First-principles data

## Sr3Ge2As4 (P2_1/c, #14)
r2SCAN+rVV10 results
mh* along b: 0.60 m₀
hole effective mass at 17° from the a* axis: 0.62 m₀
hole eff. mass (17° from c): 1.3 m₀

## MgSr2Sb2 (Cmc2_1, #36)
r2SCAN+rVV10 results
hole effective mass along c: 0.52 m₀
mh* along b: 0.78 m₀
m*h,a: 0.95 m₀

## Sm3Si2O8Cl (Pnma, #62)
r2SCAN results
m*h,a: 1.5 m₀
hole effective mass along c: 3.5 m₀
mh* along b: 47 m₀

## RbAsF6 (R-3)
r2SCAN results
effective mass of holes in the a–b plane: 22 m₀
hole effective mass along c: 34 m₀

## PbRb2O3 (Cmc2_1, #36)
r2SCAN results
hole effective mass along c: 3.6 m₀
m*h,a: 36 m₀
mh* along b: 43 m₀

## TlVO2(SO4)·3H2O (P2_1, #4)
r2SCAN results
hole eff. mass (18° from c): 4.5 m₀
mh* along b: 11 m₀
hole effective mass at 18° from the a* axis: 33 m₀

## Cu6GeWS8 (P6_3mc, #186)
r2SCAN results
effective mass of holes in the a–b plane: 1.7 m₀
hole effective mass along c: 1.3 m₀

## DyCeS3 (Pnma, #62)
r2SCAN results
mh* along b: 12 m₀
m*h,a: 29 m₀
hole effective mass along c: 30 m₀

## DyAg(C2O4)(SO4)·H2O (C2/m, #12)
r2SCAN+rVV10 results
mh* along b: 1.8 m₀
hole eff. mass (6° from c): 3.1 m₀
hole effective mass at 6° from the a* axis: 17 m₀

## CaNaBr3 (R-3, #148)
r2SCAN+rVV10 results
effective mass of holes in the a–b plane: 4.9 m₀
hole effective mass along c: 1.3 m₀

## AlBiO3 (R-3, #148)
r2SCAN+rVV10 results
effective mass of holes in the a–b plane: 1.5 m₀
hole effective mass along c: 5.3 m₀

## SnK2As2O6 (P-3m1, #164)
r2SCAN results
effective mass of holes in the a–b plane: 3.2 m₀
hole effective mass along c: 10 m₀

## ErLi2CsI6 (R-3, #148)
r2SCAN+rVV10 results
effective mass of holes in the a–b plane: 1.2 m₀

## NaScP2O7 (P21/c)
r2SCAN results
mh* along b: 2.4 m₀
mh* (11° from a): 3.8 m₀
hole effective mass at 11 degrees from the direction perpendicular to the ab plane: 8.9 m₀

## VInSe3 (P2_1/m, #11)
r2SCAN results
mh* along b: 1.8 m₀
hole mass along an axis tilted 11° from [101]: 9.7 m₀
hole mass along an axis tilted 5° from [10−1]: 21 m₀

## AuTl5Cl4 (I4/m, #87)
r2SCAN+rVV10 results
effective mass of holes in the a–b plane: 0.93 m₀
hole effective mass along c: 0.069 m₀

## GaSe2 (P1, #1)
r2SCAN+rVV10 results
mh* (3° from a): 0.71 m₀
hole effective mass at 3 degrees from the direction perpendicular to the ab plane: 1.8 m₀
hole effective mass at 10° from the b axis: 4.7 m₀

## MoEuO4F (P2_1/c, #14)
r2SCAN results
hole effective mass at 18 degrees from the direction perpendicular to the ab plane: 10 m₀
mh* along b: 28 m₀
mh* (18° from a): 35 m₀

## W2U2Cs2O13 (P-1, #2)
r2SCAN results
hole mass along an axis tilted 10° from [01−1]: 4.2 m₀
hole mass along an axis tilted 14° from [011]: 6.3 m₀

## SnPuNa2Cl8 (P2/m, #10)
r2SCAN+rVV10 results
mh* along [101]: 0.56 m₀
mh* along b: 5.8 m₀

## CsCaMnCl5 (C2/c)
r2SCAN+U+rVV10 results
hole effective mass at 8° from the a* axis: 1.4 m₀
mh* along b: 4.0 m₀
hole eff. mass (8° from c): 4.2 m₀